## trigonal Zn$_{4}$Rb$_{2}$As$_{3}$H (space group P$\bar{3}$m1, no. 164)
r²SCAN+D3 results
formation energy: -0.34 eV/atom

## monoclinic Sr$_{2}$CaMgSn$_{2}$ intermetallic (space group P2$_{1}$/m, no. 11)
HSE06 results
formation energy: -0.68 eV/atom

## trigonal Sr$_{2}$Ni$_{3}$ intermetallic (space group P$\bar{3}$m1, no. 164)
r2SCAN results
formation energy: -0.05 eV/atom

## ScAuSb (space group P63/mmc)
r2SCAN results
formation energy: -0.75 eV/atom